DFT results

Y3MgAlS7 (P6_3, no. 173), free carriers (electrons) | HSE06 + spin-orbit coupling | 300 K Seebeck coefficient when doped to 1e+18 carriers per cubic centimeter -651 uV/K | 300 K Seebeck coefficient when doped to 1e+19 carriers per cubic centimeter -454 uV/K | 300 K Seebeck coefficient when doped to 1e+20 carriers per cubic centimeter -261 uV/K | 300 K Seebeck coefficient when doped to 1e+21 carriers per cubic centimeter -86 uV/K
ZnRh2Se4 (Fd-3m, no. 227), p-type transport | r2SCAN + spin-orbit coupling (remark: The undoped crystal's own electrons and holes change the coefficient by 10 μV/K or more up to 10¹⁹ per cm³ at 600 K and up to 10²⁰ at 900 K, and the second set's often at heavier doping and lower temperature too. Those values, of which some even have their sign reversed, hang on the gap, and on giving electrons and holes the same relaxation time. r2SCAN usually makes a gap too narrow. HSE06 gives these bands a gap of 1.17 eV) | 300 K Seebeck coefficient when doped to 1e+18 carriers per cubic centimeter 726 uV/K | 300 K Seebeck coefficient when doped to 1e+19 carriers per cubic centimeter 528 uV/K | 300 K Seebeck coefficient when doped to 1e+20 carriers per cubic centimeter 332 uV/K | 300 K Seebeck coefficient when doped to 1e+21 carriers per cubic centimeter 148 uV/K
Ba3In2WO9 (P-3m1, no. 164), p-type transport | r2SCAN + spin-orbit coupling | 300 K Seebeck coefficient when doped to 1e+18 carriers per cubic centimeter 707 uV/K | 300 K Seebeck coefficient when doped to 1e+19 carriers per cubic centimeter 509 uV/K | 300 K Seebeck coefficient when doped to 1e+20 carriers per cubic centimeter 320 uV/K | 300 K Seebeck coefficient when doped to 1e+21 carriers per cubic centimeter 160 uV/K
Heusler Ru2TiSn (Fm-3m, no. 225), p-type transport | r2SCAN + spin-orbit coupling (remark: The undoped crystal's own electrons and holes change the coefficient by 10 μV/K or more up to 10¹⁹ per cm³ at 300 K, up to 10¹⁹ at 600 K and up to 10²⁰ at 900 K, and the second set's often at heavier doping and lower temperature too. Those values hang on the gap, and on giving electrons and holes the same relaxation time. HSE06 gives these bands a gap of 0.66 eV) | 300 K Seebeck coefficient when doped to 1e+18 carriers per cubic centimeter 181 uV/K | 300 K Seebeck coefficient when doped to 1e+19 carriers per cubic centimeter 189 uV/K | 300 K Seebeck coefficient when doped to 1e+20 carriers per cubic centimeter 65 uV/K
Y4N2Te2S (C2/m, no. 12), free carriers (electrons) | HSE06 + spin-orbit coupling | 300 K Seebeck coefficient when doped to 1e+18 carriers per cubic centimeter -552 uV/K | 300 K Seebeck coefficient when doped to 1e+19 carriers per cubic centimeter -355 uV/K | 300 K Seebeck coefficient when doped to 1e+20 carriers per cubic centimeter -171 uV/K | 300 K Seebeck coefficient when doped to 1e+21 carriers per cubic centimeter -30 uV/K
InP3 (R-3m, no. 166), free carriers (electrons) | HSE06 + spin-orbit coupling | 300 K Seebeck coefficient when doped to 1e+18 carriers per cubic centimeter 6 uV/K | 300 K Seebeck coefficient when doped to 1e+19 carriers per cubic centimeter 6 uV/K | 300 K Seebeck coefficient when doped to 1e+20 carriers per cubic centimeter 3 uV/K | 300 K Seebeck coefficient when doped to 1e+21 carriers per cubic centimeter -10 uV/K
Ga2P3O9F3 (P6_3/m, no. 176), free carriers (electrons) | HSE06 + spin-orbit coupling | 300 K Seebeck coefficient when doped to 1e+18 carriers per cubic centimeter -414 uV/K | 300 K Seebeck coefficient when doped to 1e+19 carriers per cubic centimeter -223 uV/K | 300 K Seebeck coefficient when doped to 1e+20 carriers per cubic centimeter -73 uV/K
Ca3N2 (C2/m, no. 12), free carriers (electrons) | HSE06 + spin-orbit coupling | 300 K Seebeck coefficient when doped to 1e+18 carriers per cubic centimeter -338 uV/K | 300 K Seebeck coefficient when doped to 1e+19 carriers per cubic centimeter -155 uV/K | 300 K Seebeck coefficient when doped to 1e+20 carriers per cubic centimeter -45 uV/K
Ag2TiF6 (P42/mnm), holes | HSE06 + spin-orbit coupling (remark: The holes are so heavy that they may hop rather than move in bands, which the calculation assumes) | 300 K Seebeck coefficient when doped to 1e+18 carriers per cubic centimeter 801 uV/K | 300 K Seebeck coefficient when doped to 1e+19 carriers per cubic centimeter 603 uV/K | 300 K Seebeck coefficient when doped to 1e+20 carriers per cubic centimeter 404 uV/K | 300 K Seebeck coefficient when doped to 1e+21 carriers per cubic centimeter 208 uV/K
BaSi2O5 (Pnma), electrons | r2SCAN + spin-orbit coupling | 300 K Seebeck coefficient when doped to 1e+18 carriers per cubic centimeter -398 uV/K | 300 K Seebeck coefficient when doped to 1e+19 carriers per cubic centimeter -206 uV/K | 300 K Seebeck coefficient when doped to 1e+20 carriers per cubic centimeter -68 uV/K
SrZnO2 (Pnma, no. 62), p-type transport | HSE06 + spin-orbit coupling | 300 K Seebeck coefficient when doped to 1e+18 carriers per cubic centimeter 687 uV/K | 300 K Seebeck coefficient when doped to 1e+19 carriers per cubic centimeter 489 uV/K | 300 K Seebeck coefficient when doped to 1e+20 carriers per cubic centimeter 293 uV/K | 300 K Seebeck coefficient when doped to 1e+21 carriers per cubic centimeter 106 uV/K
BaMg5Sb4 (P-3m1), electrons | HSE06 + spin-orbit coupling | 300 K Seebeck coefficient when doped to 1e+18 carriers per cubic centimeter -477 uV/K | 300 K Seebeck coefficient when doped to 1e+19 carriers per cubic centimeter -282 uV/K | 300 K Seebeck coefficient when doped to 1e+20 carriers per cubic centimeter -113 uV/K | 300 K Seebeck coefficient when doped to 1e+21 carriers per cubic centimeter -25 uV/K